r²SCAN gives tetragonal NpNi<sub>2</sub>Si<sub>2</sub> in I4/mmm, No. 139 a cohesive energy of 5.32 eV/atom, an electronic density of states at the Fermi level N(E<sub>F</sub>) of 0.83 per eV per atom, a band value of the electronic specific heat coefficient of 9.75 mJ/(mol K²), a D<sub>calc</sub> of 9.05 g cm⁻³ and a formation enthalpy with spin-orbit coupling of -0.709 eV/atom.

GGA-PBEsol gives hexagonal ruthenium monoboride (RuB) in P-6m2, No. 187 a S(298.15 K) of 31.18 J/(mol K).

r²SCAN gives monoclinic AmSeS in P2<sub>1</sub>/c, No. 14 a cohesive energy of 4.25 eV/atom, an electronic density of states at the Fermi level N(E<sub>F</sub>) of 1.04 per eV per atom, a band value of the electronic specific heat coefficient of 7.32 mJ/(mol K²), a D<sub>calc</sub> of 8.69 g cm⁻³ and a formation enthalpy with spin-orbit coupling of -1.688 eV/atom.

r²SCAN predicts that monoclinic Ba<sub>6</sub>CuAg<sub>3</sub> in P2<sub>1</sub>/m, No. 11 has an energy above the convex hull of 56 meV atom⁻¹, a cohesive energy of 2.58 eV/atom, an electronic density of states at the Fermi level N(E<sub>F</sub>) of 0.67 per eV per atom, a band value of the electronic specific heat coefficient of 15.8 mJ/(mol K²) and a D<sub>calc</sub> of 4.72 g cm⁻³.